Task: estimate the r²SCAN result for tetragonal PuPd₆Au intermetallic in #123.
Answer: hull distance 0.0 meV/atom, cohesive energy per atom 4.34 eV atom⁻¹, Fermi-level density of states 0.35 per eV per atom, bare electronic specific heat coefficient γ 6.56 mJ/(mol K²), mass density 13.63 g/cm³ and formation enthalpy with spin-orbit coupling -0.412 eV atom⁻¹

Q: What does r²SCAN give for Sc3MoRu4 in P4/mmm?
A: The hull distance is 60 meV/atom, the cohesive energy per atom is 5.81 eV atom⁻¹, the Fermi-level density of states is 0.41 per eV per atom, the bare electronic specific heat coefficient γ is 7.76 mJ/(mol K²) and the mass density is 8.31 g/cm³.